DFT results

[MACE-MPA-0+D3(BJ) (machine-learned potential)] orthorhombic BaAg2SiS3Se (Cmm2): atomic volume = 23 A^3/atom
[PET-OMat-S (machine-learned potential)] AuCu3 (I4/mmm): formation enthalpy = 0.0 eV/atom; vs expt.: AuCu3 (L12, Pm-3m): formation enthalpy -26.8 kJ/mol
[r²SCAN+rVV10] KHfS3 (C2/c): average partial charge on potassium by Bader partitioning = 0.83 e, average partial charge on hafnium by Bader partitioning = 2.23 e, average partial charge on sulfur by Bader partitioning = -1.02 e
[DFT (r2SCAN)] YAu on a ZnO(10-10) substrate: interfacial energy = -3.77 J/m2
[hybrid DFT (HSE06)] Rb3Pd2Br7 (I4/mmm): maximum absolute local magnetic moment on Pd (atomic-sphere integration) = 0.88 μB
[DFT (PBEsol)] trigonal Mn5Pd (P-3m1) (remark: doubtful; without LO-TO splitting): highest-frequency Γ mode without LO–TO splitting = 305 cm^-1
[hybrid DFT (HSE06)] NdTiO3 (Pnma): optical dielectric constant = 4.97, n = 2.23, Δn = 0.044, sub-gap reflectivity R = 0.145, electronic polarizability = 8.40 Å³ per formula unit
[r²SCAN with HSE06 band edges] Ni5Ga3 on a ZnSe(110) substrate (remark: this method failed its lab check): Ec − EF at the interface = 0.94 eV, EF − Ev at the interface = 1.35 eV
[DFT (r2SCAN)] trigonal AgZnIrF6 (P-31c): root-mean-square displacement of Ag along one axis at 0 K = 0.046 angstrom, root-mean-square displacement of Zn along one axis at 0 K = 0.047 angstrom, root-mean-square displacement of Ir along one axis at 0 K = 0.034 angstrom, root-mean-square displacement of F along one axis at 0 K = 0.067 angstrom
[DFT (r2SCAN)] WO2(TeO3) (Cc): stabilisation energy of the electron polaron = 237 meV, Frohlich coupling strength for holes = 2.46, h⁺ polaron binding energy = 188 meV, average longitudinal optical (LO) phonon energy = 74 meV
[DFT (r2SCAN)] tetragonal Mg3InGaSn3Sb8 (P-4): D_calc = 4.84 g/cm³, decomposition energy (negative if stable) = 18 meV/atom, crystal binding energy relative to isolated atoms = 2.74 eV/atom
[DFT (r2SCAN)] cubic TaCoNiGa (F-43m): N(EF) including spin-orbit coupling = 0.43 per eV per atom
[DFT (r2SCAN)] cubic La6Sb4O12Se3 (Fd-3m): modulus of rigidity (G) = 35.5 GPa, E = 94.1 GPa, Poisson coefficient = 0.32, D_calc = 6.26 g/cm³, inverse volume compressibility = 89.2 GPa, universal elastic anisotropy (AU) = 0.01
[DFT (r2SCAN)] rhombohedral Na3U3TaN8 (R-3m): closest Ta–N contact distance = 2.13 angstrom, closest U–N contact distance = 2.23 angstrom, closest Na–N contact distance = 2.64 angstrom
[hybrid DFT (HSE06)] trigonal Sr2Mg7As6 (P-31m): calculated direct band gap = 1.42 eV
[r²SCAN+rVV10] Ba3Sn2P4 (C2/c): me* (DOS) = 0.47 m_e, effective density of states in the conduction band at 300 K = 8e+18 cm⁻³, ΔE to next CB = 1.27 eV, hole mass = 0.34 m_e, valence-band density-of-states effective mass = 0.61 m_e, NV (300 K) = 1.2e+19 cm⁻³